DFT results

At the DFT-r2SCAN level, K4IrO4 [C2/m] shows a one-dimensional r.m.s. amplitude of vibration of potassium atoms at 298 K of 0.131 angstrom, a one-dimensional r.m.s. amplitude of vibration of iridium atoms at 298 K of 0.091 angstrom and a one-dimensional r.m.s. amplitude of vibration of oxygen atoms at 298 K of 0.132 angstrom.

At the DFT-r2SCAN level, the Dy-Ni-Bi compound DyNiBi [F-43m, No. 216] shows a per-atom electron population of the occupied Dy(5d) states of 2.3, a centre of gravity of the occupied Dy 5d states with respect to the top of the valence band of -2.55 eV, a per-atom electron population of the occupied Ni(3d) states of 9.0, a centre of gravity of the occupied Ni 3d states with respect to the top of the valence band of -1.79 eV, a per-atom electron population of the occupied Bi(6s) states of 1.6 and a centre of gravity of the occupied Bi 6s states with respect to the top of the valence band of -11.51 eV.

At the DFT-r2SCAN level, ErTaO4 [C2/c] (at 300 K) shows a median mean free path Λ of thermal energy carriers of 24 nm, a median group velocity vg of the heat carriers of 2.7 km/s and a median lifetime of heat-carrying phonons of 7.9 ps.

According to r2SCAN+rVV10, La4Bi2PSe [P2/m, No. 10] has a density of states at the Fermi level of 0.32 per eV per atom.

According to DFT-r2SCAN, the Ta-V-Pt compound Ta3V3Pt2 [R32, No. 155] has a 11 component of the elastic stiffness tensor in Voigt notation of 368 GPa, a 12 component of the elastic stiffness tensor in Voigt notation of 147 GPa, a 13 component of the elastic stiffness tensor in Voigt notation of 161 GPa, a 33 component of the elastic stiffness tensor in Voigt notation of 338 GPa, a 44 component of the elastic stiffness tensor in Voigt notation of 129 GPa and a 14 component of the elastic stiffness tensor in Voigt notation of 31.8 GPa.

At the DFT-r2SCAN level, a neutral vacancy on the aluminum sublattice in L12 scandium trialuminide (Al-rich limit) shows a formation energy before geometry optimization of 1.56 eV and a change in total magnetic moment of 0.0 μ_B.

According to DFT-r2SCAN, KYP2S6 [P-1] has a splitting of the top two valence bands of 0.13 eV.

According to DFT-r2SCAN, the yttrium nickel phosphide YNi3P2 [C2/m, No. 12] has a worst-axis ρ0λ of 33.6 ×10⁻¹⁶ Ω m².